With DFT (PBEsol), we obtain for Al2GaAs3 (I-4m2, No. 119) a polycrystalline transverse sound velocity of 3.098 km/s and a θD from the mean sound velocity of 361.3 K.

Calculations on rutile MgF2 (P42/mnm) (+2% uniaxial strain along [001], other dimensions held) with HSE06 hybrid DFT yield a calculated Eg (direct) of 9.161 eV. As measured, unstrained MgF2 (P42/mnm) has a band gap of 12.2 eV.

Calculations on ordered AsSe0.5S0.5 (Pc, No. 7) with HSE06 hybrid DFT yield a calculated Eg^dir of 1.33 eV.

Calculations on Cl/NC-modified Si(111) (θ_Cl = 2/3, θ_NC = 1/3) with r2SCAN yield an IP of 6.90 eV and an Eea of 6.14 eV.

With GLLB-SC, we obtain for rutile SnO2 (P42/mnm) (at 3 GPa) a hole effective mass (harmonic mean over directions) of 1.625 mₑ.

Calculations on CsAu3Te2 (P-3m1, No. 164) with HSE06 hybrid DFT yield a calculated Eg^dir of 3.04 eV.

Calculations on CaMgAgAu (F-43m, No. 216) with r2SCAN meta-GGA yield a K0 of 60 GPa.

With r2SCAN+U, we obtain for Mo7O(P2O7)6 (P1, No. 1) an E_f of -2.31 eV/atom.

Calculations on lithium gallium oxide (Fd-3m, No. 227) with r2SCAN meta-GGA yield an ionisation energy of a hydrogen-like donor of 34.04 meV, a donor Bohr radius of 13.7 Å and a static relative permittivity εr screening a point charge of 15.2.

Calculations on Tl4BaV2O8 (Cmc21, No. 36) with r2SCAN+rVV10 yield a volume of 19.2 A^3/atom.

With r2SCAN meta-GGA, we obtain for MgZr3 (Pm-3m) a mass density of 5.51 g/cm^3, a cohesive energy Ec of 4.65 eV/atom and a N(EF) of 0.96 per eV per atom.

With r2SCAN, we obtain for 4H-SiC grown at T = 2200 °C with anion share 1 and doped with Al to 10^20.25 cm^-3 a log₁₀(p/cm⁻³) of 19.90, a log₁₀ of the concentration of compensating charges in cm⁻³ of 15.89 and a supersaturation of the dopant of -0.422 eV.